Crystal; Space group; Functional; Result
monoclinic Sr₃CoSb₂O₉; #12; hybrid DFT (HSE06); max abs(m) in Co atomic spheres 2.62 μ_B
monoclinic Tl₃FeF₆; #14; hybrid DFT (HSE06); max abs(m) in Fe atomic spheres 4.12 μ_B
KFeF4; Cmcm; hybrid DFT (HSE06); "max abs(m) in Fe atomic spheres 4.07 μ_B; max abs(m) in F atomic spheres 0.11 μ_B"
Ba10CuZn4W5O30; C2/m; hybrid DFT (HSE06); max abs(m) in Cu atomic spheres 0.80 μ_B